Calculations on niobium gallium carbide in R-3m with MS-PBEl yield a formation energy of -0.50 eV per atom.
Calculations on CuGeAsS in R3m with r2SCAN+rVV10 yield a volume of 19.8 Å³ per atom.
Calculations on Sc3AlN4 in Pm-3m (at 8 GPa) with PBEsol yield a volume of 10.2 Å³ per atom.
Calculations on RbOs2O6 in Fd-3m with r2SCAN yield a spin moment of Os of 0.70 μB.
With PBEsol, we obtain for MnNi2Pt in P4/mmm a phonon-limited resistivity at 300 K along the best direction of 7.32 μΩ cm, a mean spin polarisation of a current that phonons alone scatter of 47 %, a size of the mean spin polarisation of a current that phonons alone scatter of 47 % and a largest spin polarisation along any direction of a current that phonons alone scatter of 50 %.
With r2SCAN, we obtain for HfNbMo4 in Cmmm a states at the Fermi level of 0.48 per eV per atom.
With r2SCAN, we obtain for Rb2SrSn2Se4 in C2/m a formation energy of -1.23 eV per atom.
Calculations on La2AuAl7 in P-4m2 with r2SCAN yield a formation energy of -0.52 eV per atom.
Calculations on Bi2ScCrO6 in P21/c with r2SCAN+U yield an energy above hull of 34 meV/atom, a density of 8.22 g/cm³ and a formation energy with spin-orbit coupling of -2.137 eV/atom.
Calculations on K3Tl3Bi2 in Cmcm with r2SCAN yield a volume of 40.9 Å³ per atom.
With r2SCAN, we obtain for Ni8Al2Si(116) in I4/mmm (no spin) a surface energy of 2.11 J/m².
With r2SCAN, we obtain for ZrNb2Ru5B2 in Cmmm a resistivity times mean free path along worst axis of 55.2 ×10⁻¹⁶ Ω m².
With HSE06, we obtain for the Ba 3d5/2 core level of BaAl4O7 in Pnma a binding energy from the valence band top of 774.06 eV.
Calculations on TiNbVW in F-43m (+1.5% biaxial strain in the (001) plane) with PBEsol yield a volume of 15.7 Å³ per atom.
With r2SCAN, we obtain for BaY2Si3O10 in P21/m (at 600 K) a cubic forces at classical thermal displacements percent of harmonic of 19, a four phonon percent of heat carrying phonons scattering of 15 and a tunnelling percent of conductivity of 32.
With r2SCAN, we obtain for Na2Cd3Si3O10 in C2/c an energy above hull of 0.0 meV/atom, a cohesive energy of 4.98 eV/atom and a density of 4.51 g/cm³.
With r2SCAN+rVV10, we obtain for Sc3ZrCoRh3SbTe3 in Cm a net magnetic moment of 0.00 μB per atom.
With r2SCAN, we obtain for Rh6Pt in C2/m a shear modulus of 153 GPa, a Young's modulus of 388 GPa, a Poisson ratio of 0.27, a density of 13.8 g/cm³, a hydrostatic bulk modulus of 282 GPa and a universal anisotropy index of 0.25.
Calculations on Hf2AuAl2 in C2/m with r2SCAN yield a unscreened plasma energy of free electrons of 3.30 eV, a least unscreened plasma energy over polarisations of 2.90 eV, a lowest plasmon of 16.22 eV, a plasmonic quality −ε1/ε2 at 633 nm of 0.03, a sunlight absorbed by an opaque piece of 44 % and a daylight through a 10 nm film of 29 %.
With r2SCAN+rVV10 shifted to the HSE06 gap, we obtain for K6GeBr8 in R-3 an onset of direct absorption at 1 per μm of 4.59 eV, a calculated onset above band gap of 0.08 eV, an onset of direct absorption at 10 per μm of 4.59 eV, a direct absorption at 589 nm of 0.00 per μm and an efficiency of an ideal solar cell 0.5 μm thick by direct absorption of 0.0 %.
Calculations on C26H34N4O10 in P-1 with r2SCAN+rVV10 yield a nearest neighbours (H–O) of 0.97 Å, a nearest neighbours (H–N) of 1.04 Å, a nearest neighbours (C–H) of 1.08 Å, a nearest neighbours (C–O) of 1.25 Å, a nearest neighbours (C–N) of 1.34 Å and a nearest neighbours (C–C) of 1.36 Å.
With HSE06, we obtain for MgCd3S3Se in Pm a calculated band gap of 2.28 eV.
With r2SCAN, we obtain for Ti2Pd2Cu2InGa in P-4m2 a plasma frequency of 3.13 eV, a rms Fermi velocity of 3.51 ×10⁵ m/s, a resistivity times mean free path of 18.7 ×10⁻¹⁶ Ω m², a lowest plasma frequency of 2.89 eV, a highest plasma frequency of 3.24 eV and a resistivity times mean free path along best axis of 17.5 ×10⁻¹⁶ Ω m².
Calculations on Zn2SiTe4 in I-42m with r2SCAN + spin-orbit coupling yield a undoped Seebeck coefficient (a, 900 K) of -39 μV/K and a undoped Seebeck coefficient (c, 900 K) of 63 μV/K.